Computed values

[r2SCANh] Ba7 O48 Ta16 V1 (P-31m): volume of the conventional unit cell (72 atoms) = 1089 Å³
[r²SCAN] Ba1 O3 W1 (Pm-3m): volume of the conventional unit cell = 66.42 Å³, number of atoms in the cell = 5, volume per atom = 13.28 Å³
[r²SCAN] VZn (P4/nmm): volume of the conventional unit cell = 56.08 Å³, number of atoms in the cell = 4
[vdW-DF-cx] monoclinic CuF2 (P21/c): volume of the conventional unit cell = 70.08 Å³, number of formula units Z = 2
[r²SCAN] Ir8 Na9 O24 (R-3): volume of the conventional unit cell (hexagonal axes, Z = 3) = 1524 Å³
[PBEsol] Hg2 Mg3 S4 Se1 (I-4m2): volume of the conventional unit cell = 486.0 Å³, number of atoms in the cell = 20, volume per atom = 24.30 Å³
[LDA+U] RbMgZnBO3Br2 (R3): volume of the conventional unit cell (hexagonal axes) = 596.6 Å³, number of formula units Z = 3
[r²SCAN] Al4 Ge3 (I-4m2): volume of the conventional unit cell = 305.2 Å³, number of formula units Z = 2
[rVV10] ordered SrSe₀.₈Te₀.₂ (I4/m): volume of the conventional unit cell = 649.2 Å³, number of atoms in the cell = 20
[r²SCAN] Ca2 Mg1 Te3 (Immm): volume of the conventional unit cell = 365.6 Å³, number of atoms in the cell = 12, volume per atom = 30.47 Å³
[vdW-DF3-opt2] Bi3 I1 O4 (P4/mmm): volume of the conventional unit cell (Z = 1) = 153.6 Å³
[SevenNet-0 (machine-learned potential)] KNaP2O6 (R3): volume of the conventional unit cell (hexagonal axes) = 314.7 Å³, number of atoms in the cell = 30
[PBEsol] anti-Ruddlesden-Popper Ca4Sb2O (I4/mmm): volume of the conventional unit cell = 348.8 Å³, number of formula units Z = 2
[PBEsol] P1 Pb1 Pt5 (P4/mmm): volume of the conventional unit cell (7 atoms) = 113.2 Å³, volume per atom = 16.17 Å³
[r²SCAN] Nb6 Si1 (R-3m): volume of the conventional unit cell (hexagonal axes) = 363.3 Å³, number of formula units Z = 3
[r²SCAN] Co1 Cu1 Ni1 W1 (Pmmm): volume of the conventional unit cell = 47.82 Å³, number of atoms in the cell = 4